First-principles data

compound; space group; theory; volume of the conventional unit cell [Å³]; number of formula units Z
Hg2SnGeP4; I-4; vdW-DF3-opt1; 383.2; 2